Calculated properties

Calculations on cubic ErMnNi$_4$ [No. 216] with r2SCAN meta-GGA yield a B$_0$ of 153 GPa.

Calculations on orthorhombic Ag$_2$HgSiSe$_2$S$_2$ [No. 42] with r2SCAN meta-GGA yield a B$_0$ of 56 GPa.

Calculations on cubic CrGa$_4$ [No. 229] with r2SCAN meta-GGA yield a B$_0$ of 101 GPa.

With Stillinger-Weber (force field), we obtain for tetragonal ordered ZnS$_{0.5}$Te$_{0.5}$ [No. 122] a B$_0$ of 91 GPa.

With r2SCAN+rVV10, we obtain for Sr5Ag2Bi5 [C2/m] a B$_0$ of 38 GPa.

With r2SCAN meta-GGA, we obtain for rhombohedral BaAl$_2$GeO$_6$ [No. 148] a B$_0$ of 123 GPa.

Calculations on Mg2CdTeSe2 [Cmc21] with r2SCAN+rVV10 yield a B$_0$ of 47 GPa.

With r2SCAN meta-GGA, we obtain for orthorhombic TiNiSi [No. 62] a B$_0$ of 187 GPa.

Calculations on wurtzite-stannite Cu$_2$HgSiSe$_4$ with r2SCAN meta-GGA yield a B$_0$ of 66 GPa.

Calculations on orthorhombic ordered MnAl$_{1.5}$In$_{0.5}$ [No. 69] with HSE06 hybrid DFT (remark: doubtful) yield a B$_0$ of 58 GPa.

Calculations on triclinic In$_2$O(AsO$_4$) [No. 2] with r2SCAN meta-GGA yield a B$_0$ of 91 GPa.

Calculations on tetragonal Hf$_2$Au$_3$ [No. 139] with r2SCAN+rVV10 yield a B$_0$ of 170 GPa.

With r2SCAN meta-GGA, we obtain for tetragonal ordered YIn$_{0.8}$Ga$_{0.2}$ [No. 123] a B$_0$ of 63 GPa.

With r2SCAN meta-GGA, we obtain for tetragonal Co$_5$Pt$_4$ [No. 139] a B$_0$ of 229 GPa.

Calculations on tetragonal Ta$_2$WV [No. 123] with PET-OMAD-S (machine-learned potential) yield a B$_0$ of 195 GPa.

With PET-OMat-S+D3(BJ) (machine-learned potential), we obtain for trigonal ScCu$_2$GaO$_4$ [No. 164] a B$_0$ of 146 GPa.